Computed values

[MACE-MPA-0 (machine-learned potential)] Cu2 Ge2 Mg2 Y1 (R-3m, no. 166): modulus of rigidity (Hill average) = 47.39 GPa, Hill-averaged Young's modulus = 116.0 GPa, elastic stiffness coefficient c11 = 156.8 GPa, elastic stiffness coefficient c12 = 47.25 GPa, elastic stiffness coefficient c13 = 35.85 GPa, elastic stiffness coefficient c33 = 98.63 GPa